Calculated properties

* monoclinic In₂PbCl₂Br₂ [C2/m, #12]: r2SCAN+rVV10 formation energy per atom -1.1 eV per atom
* monoclinic Pb₂Sn₂SeS₂Te [Cm, #8]: DFT-LDA (remark: doubtful: it includes the strain energy of another functional's geometry) formation energy per atom -0.4 eV per atom
* tetragonal manganese cobalt silicide MnCoSi₃ [P4̄c2, #116]: r²SCAN formation energy per atom -0.2 eV per atom
* trigonal cadmium mercury zinc sulfide CdHg₃Zn₄S₈ [P3m1, #156]: DFT-LDA (remark: doubtful: it includes the strain energy of another functional's geometry) formation energy per atom -0.6 eV per atom
* cubic Eu-Pd compound EuPd₅ [F4̄3m, #216]: mBEEF (remark: doubtful: it includes the strain energy of another functional's geometry) formation energy per atom -0.4 eV per atom
* Li3Fe13Co32Sn14P2 [P-4m2]: r²SCAN formation energy per atom -0.1 eV per atom
* tetragonal titanium molybdenum germanide TiMo₅Ge₂ [P4̄m2, #115]: r2SCAN-L (remark: doubtful: it includes the strain energy of another functional's geometry) formation energy per atom -0.2 eV per atom
* Sc4SbTe4 [C2/m]: HSE formation energy per atom -1.4 eV per atom
* CrFCl2 [Immm]: rev-vdW-DF2 formation energy per atom -1.7 eV per atom
* Rb2CsNbO4 [I-42m]: GGA-PBEsol formation energy per atom -2.2 eV per atom
* Zr4IrCu [P4/mmm]: r2SCAN+SOC formation energy per atom -0.4 eV per atom
* indium nitride InN: r²SCAN formation energy per atom -0.1 eV per atom [measured: formation enthalpy -4.8 kcal/mol (298 K)]